Computed values

| Compound | Space group | Case | Functional | Result |
|---|---|---|---|---|
| Cd3Te2Se | Cc, #9 | - | r2SCAN+rVV10 | mean Cd on-site force constant 80 N/m; mean Te on-site force constant 108 N/m; mean Se on-site force constant 112 N/m |
| HgP | R-3m, #166 | - | r2SCANh | calculated direct gap E_g^dir 1.16 eV; bandgap calculated with spin–orbit coupling (SOC) 0.58 eV; mass per unit volume 7.86 g cm⁻³ |
| CrFe5Al2 | I4/mmm, #139 | +2.4% [001] uniaxial strain | GGA-PBEsol | magnetic moment per atom 0.50 μB/atom |
| Y2Fe3CoSi4 | P-4m2, #115 | - | r²SCAN | modulus of rigidity (G) 81.6 GPa; E 201 GPa; Poisson's ratio ν 0.23; mass per unit volume 5.67 g cm⁻³; bulk modulus (K) 125 GPa; universal anisotropy index A^U 0.21 |
| Re2O7 (perrhenic anhydride) | P2_12_12_1, #19 | - | r2SCAN+rVV10 | hole effective mass along [100] 4.1 mₑ; b-axis hole mass m_h,b 22 mₑ; hole eff. mass (c direction) 22 mₑ |
| PtUSe4 | P2/m, #10 | - | r2SCAN+rVV10 | mean net atomic charge of Pt from Bader analysis 0.05 e; mean net atomic charge of U from Bader analysis 1.92 e; mean net atomic charge of Se from Bader analysis -0.49 e |
| C11H9NO2Se | P-1, #2 | - | r²SCAN | r2SCAN E_g w/o SOC 3.97 eV |
| Zr2N2Te | Immm, #71 | - | HSE | calculated minimum direct energy gap 1.327 eV |
| Ba16BeV7F48 | P-1, #2 | - | r2SCAN+U | mean atomic volume 17.0 A^3/atom |
| C18H26F12HgN2P2S2 | P-1 | - | r2SCAN+rVV10 | carbon 2p occupation number per atom 2.9; carbon 2p band centre (filled states only, valence band top at zero) -5.16 eV; phosphorus 3p occupation number per atom 0.8; phosphorus 3p band centre (filled states only, valence band top at zero) -8.19 eV; sulfur 3p occupation number per atom 4.4; sulfur 3p band centre (filled states only, valence band top at zero) -2.14 eV |
| BaPtNiAl5(100) surface | Imm2, #44 | d_slab = 10.3 Å | GGA-PBEsol | E_vac − E_F 3.85 eV |
| antifluorite dipotassium selenide | Fm-3m, #225 | based on the r²SCAN-rVV10 crystal structure | DD-r2SCANH with spin-orbit coupling | calculated direct gap E_g^dir 4.34 eV |
| Ca2CeS4 | Pbam, #55 | - | r²SCAN | E above hull 66 meV per atom; atomization energy per atom 5.08 eV atom⁻¹; mass per unit volume 3.36 g cm⁻³ |
| NiPtPoO6 | P4_2nm, #102 | - | r2SCAN+U | Ni 3d contribution to N(E_F) in states per eV per Ni atom 0.043; Pt 5d contribution to N(E_F) in states per eV per Pt atom 0.36; Po 6p contribution to N(E_F) in states per eV per Po atom 0.003; O 2p contribution to N(E_F) in states per eV per O atom 0.12 |
| ZrRuFeGe | F-43m | - | HSE | calculated E_g 1.41 eV |
| Y5AuTe4 | I4/m, #87 | - | r2SCAN+rVV10 | B_0 62 GPa |